Calculated properties

2H-WSe₂, Cr interstitial, at the chemical potential limit most favorable to the defect by r2SCAN+rVV10 with HSE06 band edges (remark: further charges may be stable) → formation energy with Fermi level at valence band top (charge +2) 1.88 eV, formation energy with Fermi level at valence band top (charge +1) 1.90 eV